{"compound": "o-HfO2", "space_group": "Pca2_1, orthorhombic", "system": "Zr_Hf–Al_Hf complex", "method": "DFT-HSE06", "remark": "the host may rearrange around Al_Hf–Zr_Hf(+2); another spin is within 0.1 eV", "defect magnetic moment μ in the q = +2 state [Bohr magnetons]": 1}
{"compound": "diamond cubic Si", "space_group": "Fd-3m, cubic", "system": "Pt_Si–B_Si complex", "method": "DFT-HSE06", "defect magnetic moment μ in the q = +1 state [Bohr magnetons]": 0, "defect magnetic moment μ in the q = 0 state [Bohr magnetons]": 1, "defect magnetic moment μ in the q = -1 state [Bohr magnetons]": 0}
{"compound": "cubic AlAs", "system": "V_As–Be_Al complex", "method": "DFT-HSE06", "defect magnetic moment μ in the q = +2 state [Bohr magnetons]": 0, "defect magnetic moment μ in the q = 0 state [Bohr magnetons]": 0, "defect magnetic moment μ in the q = -1 state [Bohr magnetons]": 1}
{"compound": "ZrSiO4", "space_group": "I41/amd", "system": "Al on Si's site next to N on O's site", "method": "DFT-HSE06", "remark": "Al_Si–N_O(+4) has rearranged away from the named sites", "defect magnetic moment μ in the q = +4 state [Bohr magnetons]": 0}
{"compound": "wurtzite ZnO", "system": "V_Zn–S_O complex", "method": "DFT-HSE06", "remark": "S_O–v_Zn(+4) can rearrange into a lower defect; S_O–v_Zn(+4) may not be converged; S_O–v_Zn can rearrange into a lower defect", "defect magnetic moment μ in the q = +4 state [Bohr magnetons]": 0}
{"compound": "h-BN", "space_group": "P6_3/mmc, hexagonal", "system": "V_B–Be_B complex", "method": "DFT-HSE06", "remark": "Be_B–v_B(-3) may not be converged; Be_B–v_B can rearrange into a lower defect", "defect magnetic moment μ in the q = -3 state [Bohr magnetons]": 1}